DFT-r2SCAN gives KSrReH9 [Pnma] a DOS at E_F of 0.12 per eV per atom.
r2SCAN+rVV10 predicts that GeI3Br4 [Amm2] has a DOS at E_F of 0.062 per eV per atom.
r2SCAN+rVV10 predicts that SrAu2Sb2 [P4/nmm] has a DOS at E_F of 0.33 per eV per atom.
DFT-r2SCAN predicts that TiNbSnN [P-6m2] has a DOS at E_F of 0.43 per eV per atom.
DFT-r2SCAN predicts that CaPd2In4 [Pnma] has a DOS at E_F of 0.40 per eV per atom.
DFT-r2SCAN predicts that Ni2RuRh5 [I4/mmm] has a DOS at E_F of 0.86 per eV per atom.
DFT-r2SCAN gives ScFe2B6 [Immm] a DOS at E_F of 0.27 per eV per atom.
DFT-r2SCAN predicts that Y2Ni2Cu3 [C2/m] has a DOS at E_F of 0.52 per eV per atom.
DFT-r2SCAN gives Rh2FeAl [Fm-3m] a DOS at E_F of 0.95 per eV per atom.
DFT-r2SCAN gives Mg3Ga2 [P4/mbm] a DOS at E_F of 0.36 per eV per atom.
DFT-r2SCAN gives TiAg3Au12 [P4/mmm] a DOS at E_F of 0.38 per eV per atom.
DFT-r2SCAN predicts that La2YIr [Pnma] has a DOS at E_F of 0.90 per eV per atom.
DFT-r2SCAN predicts that Y2Ni3RhGa4 [P-4m2] has a DOS at E_F of 0.59 per eV per atom.
r2SCAN+rVV10 gives PaPuBr6 [C2/m] a DOS at E_F of 0.48 per eV per atom.
DFT-r2SCAN gives LaCu2As2 [P4/nmm] a DOS at E_F of 0.18 per eV per atom.
DFT-r2SCAN predicts that Yb3Pd2Ga9 [Immm] has a DOS at E_F of 0.56 per eV per atom.